Simulation summary

CuAl2-type FeGe$_{2}$, 9 GPa / PBEsol+DMFT / electronic specific heat coefficient C$_{el}$/T 26.238 mJ/(mol K²)
intermetallic YZrPt in Pnma / r2SCAN meta-GGA / hull distance 0.0 meV atom⁻¹ / energy of cohesion 6.13 eV atom⁻¹ / Fermi-level density of states 0.78 per eV per atom / bare Sommerfeld coefficient 5.55 mJ/(mol K²) / density ρ 9.07 g/cm^3 / ΔH$_{f}$ (incl. SOC) -0.978 eV atom⁻¹
intermetallic PrZn$_{2}$Al$_{2}$ in I4/mmm / r2SCAN meta-GGA / heat capacity at constant volume (50 K) 32.5 J/(mol K) / heat capacity at constant volume (100 K) 75.0 J/(mol K) / heat capacity at constant volume (200 K) 107.5 J/(mol K) / heat capacity at constant volume (298 K) 116.0 J/(mol K) / heat capacity at constant volume (600 K) 122.5 J/(mol K) / heat capacity at constant volume (1000 K) 124.0 J/(mol K)
silver zinc chromium fluoride AgZnCrF$_{6}$ in P$\bar{3}$1c / r2SCAN+U / vib. entropy (50 K) 27.9 J/(mol K) / vib. entropy (100 K) 77.4 J/(mol K) / vib. entropy (200 K) 168.3 J/(mol K) / vib. entropy (298 K) 239.4 J/(mol K) / vib. entropy (600 K) 382.5 J/(mol K) / vib. entropy (1000 K) 493.2 J/(mol K)
TiB in Pnma / PBEsol+DMFT / electronic specific heat coefficient C$_{el}$/T 2.666 mJ/(mol K²); vs lab value: Sommerfeld coefficient = 2.96 mJ/(mol K²)
intermetallic UAl in Pmma / r2SCAN meta-GGA / hull distance 7 meV atom⁻¹ / energy of cohesion 4.73 eV atom⁻¹ / Fermi-level density of states 1.14 per eV per atom / bare Sommerfeld coefficient 5.38 mJ/(mol K²) / density ρ 11.94 g/cm^3 / ΔH$_{f}$ (incl. SOC) -0.195 eV atom⁻¹
zirconium nickel silicide Zr$_{2}$Ni$_{3}$Si in R$\bar{3}$m / r2SCAN meta-GGA / hull distance 78 meV atom⁻¹ / energy of cohesion 5.61 eV atom⁻¹ / Fermi-level density of states 0.86 per eV per atom / bare Sommerfeld coefficient 12.12 mJ/(mol K²) / density ρ 7.69 g/cm^3
lanthanum rhodium silicide La$_{2}$Rh$_{3}$Si$_{5}$ in Ibam / r2SCAN meta-GGA / heat capacity at constant volume (50 K) 54 J/(mol K) / heat capacity at constant volume (100 K) 132 J/(mol K) / heat capacity at constant volume (200 K) 204 J/(mol K) / heat capacity at constant volume (298 K) 227 J/(mol K) / heat capacity at constant volume (600 K) 243 J/(mol K) / heat capacity at constant volume (1000 K) 247 J/(mol K)
intermetallic TiCu$_{2}$Ga in Fm$\bar{3}$m / PBEsol+DMFT / electronic specific heat coefficient C$_{el}$/T 4.560 mJ/(mol K²)
lead iridium oxide Pb$_{2}$IrO$_{6}$ in Pnnm / r2SCAN meta-GGA / hull distance 31 meV atom⁻¹ / energy of cohesion 4.28 eV atom⁻¹ / Fermi-level density of states 0.11 per eV per atom / bare Sommerfeld coefficient 2.25 mJ/(mol K²) / density ρ 9.11 g/cm^3 / ΔH$_{f}$ (incl. SOC) -0.913 eV atom⁻¹
intermetallic Y$_{5}$Pd$_{2}$Au in I4/mcm / r2SCAN meta-GGA / hull distance 37 meV atom⁻¹ / energy of cohesion 4.72 eV atom⁻¹ / Fermi-level density of states 0.86 per eV per atom / bare Sommerfeld coefficient 16.16 mJ/(mol K²) / density ρ 7.12 g/cm^3 / ΔH$_{f}$ (incl. SOC) -0.705 eV atom⁻¹
intermetallic Ti$_{5}$VZn$_{4}$ in P4/mmm / r2SCAN meta-GGA / hull distance 16 meV atom⁻¹ / energy of cohesion 3.60 eV atom⁻¹ / Fermi-level density of states 0.42 per eV per atom / bare Sommerfeld coefficient 9.9 mJ/(mol K²) / density ρ 5.95 g/cm^3
CuMnS2 in Cm / r2SCAN meta-GGA / hull distance 92 meV atom⁻¹ / energy of cohesion 3.87 eV atom⁻¹ / Fermi-level density of states 0.31 per eV per atom / bare Sommerfeld coefficient 2.96 mJ/(mol K²) / density ρ 4.00 g/cm^3
intermetallic Pd$_{6}$Zn$_{5}$ in Immm / r2SCAN meta-GGA / hull distance 46 meV atom⁻¹ / energy of cohesion 3.42 eV atom⁻¹ / Fermi-level density of states 0.20 per eV per atom / bare Sommerfeld coefficient 5.3 mJ/(mol K²) / density ρ 10.02 g/cm^3
erbium silver germanide ErAgGe in P$\bar{6}$2m / r2SCAN meta-GGA / hull distance 0.0 meV atom⁻¹ / Fermi-level density of states 0.10 per eV per atom / bare Sommerfeld coefficient 0.69 mJ/(mol K²) / density ρ 9.60 g/cm^3
chalcopyrite BeSnAs2 in I-42d / r2SCAN meta-GGA / lowest zone-centre optic mode frequency (negative when imaginary) 83.73 cm-1 / mean linear thermal expansivity at 300 K 5.830 ×10⁻⁶ K⁻¹ / Grüneisen constant γ at 300 K 0.734 / Cp (300 K) 87.52 J/(mol K) / S(298.15 K) 115.52 J/(mol K)
intermetallic TaMo$_{6}$ in R$\bar{3}$ / r2SCAN meta-GGA / hull distance 22 meV atom⁻¹ / energy of cohesion 6.02 eV atom⁻¹ / Fermi-level density of states 0.49 per eV per atom / bare Sommerfeld coefficient 8.12 mJ/(mol K²) / density ρ 11.27 g/cm^3 / ΔH$_{f}$ (incl. SOC) -0.062 eV atom⁻¹
K$_{3}$PuO$_{4}$(OH)$_{2}$·2H$_{2}$O in P2$_{1}$/c / r2SCAN meta-GGA / heat capacity at constant volume (50 K) 70 J/(mol K) / heat capacity at constant volume (100 K) 151 J/(mol K) / heat capacity at constant volume (200 K) 234 J/(mol K) / heat capacity at constant volume (298 K) 283 J/(mol K) / heat capacity at constant volume (600 K) 351 J/(mol K) / heat capacity at constant volume (1000 K) 389 J/(mol K)
Zr3Fe in P4/mmm / PBEsol+DMFT / electronic specific heat coefficient C$_{el}$/T 14.320 mJ/(mol K²)
yttrium cobalt telluride Y$_{12}$Co$_{5}$Te in Immm / r2SCAN meta-GGA / hull distance 14 meV atom⁻¹ / energy of cohesion 4.42 eV atom⁻¹ / Fermi-level density of states 0.53 per eV per atom / bare Sommerfeld coefficient 22.7 mJ/(mol K²) / density ρ 5.48 g/cm^3 / ΔH$_{f}$ (incl. SOC) -0.233 eV atom⁻¹
Si$_{2}$SO$_{3}$ in C2 / r2SCAN meta-GGA / mean linear thermal expansivity at 300 K 8.985 ×10⁻⁶ K⁻¹ / Grüneisen constant γ at 300 K 0.495 / Cp (300 K) 96.78 J/(mol K) / S(298.15 K) 96.72 J/(mol K)
intermetallic Hf$_{2}$MoGa$_{5}$ in I4/mmm / r2SCAN meta-GGA / hull distance 92 meV atom⁻¹ / energy of cohesion 4.40 eV atom⁻¹ / Fermi-level density of states 0.46 per eV per atom / bare Sommerfeld coefficient 8.72 mJ/(mol K²) / density ρ 10.04 g/cm^3 / ΔH$_{f}$ (incl. SOC) -0.335 eV atom⁻¹
Pt$_{5}$GeSb in P4/mmm / r2SCAN meta-GGA / hull distance 56 meV atom⁻¹ / energy of cohesion 5.25 eV atom⁻¹ / Fermi-level density of states 0.47 per eV per atom / bare Sommerfeld coefficient 7.70 mJ/(mol K²) / density ρ 16.74 g/cm^3 / ΔH$_{f}$ (incl. SOC) -0.227 eV atom⁻¹
La2Pt3AgAl4 in P-4m2 / r2SCAN meta-GGA / hull distance 22 meV atom⁻¹ / energy of cohesion 5.22 eV atom⁻¹ / Fermi-level density of states 0.68 per eV per atom / bare Sommerfeld coefficient 16.1 mJ/(mol K²) / density ρ 9.00 g/cm^3 / ΔH$_{f}$ (incl. SOC) -1.005 eV atom⁻¹